Calculated properties

Pt₂CoGe₄ in C2/m, (010) facet, 8.3 Å slab by SevenNet-l3i5 (machine-learned potential) → surface energy per unit area 0.86 J m⁻²
C₂H₉N₅O₇ in P1̄ by r²SCAN+rVV10 → Pugh ratio (K/G) 2.73, longitudinal wave velocity 4.74 km/s, shear wave velocity 2.35 km/s, vm 2.64 km/s, characteristic Debye temperature Θ 391 K, minimum lattice thermal conductivity κ_min 1.3 W m-1 K-1
V₅C₂ in C2/c by r2SCAN → imaginary part of the dielectric constant due to interband transitions at 3 eV 20, imaginary part of the dielectric constant due to interband transitions at 5 eV 11
kermesite (Sb2OS2) in P-1, sheet, 2 layers by SevenNet-0+D3(BJ) (machine-learned potential) (remark: doubtful) → energy of cleavage 0.49 J m⁻²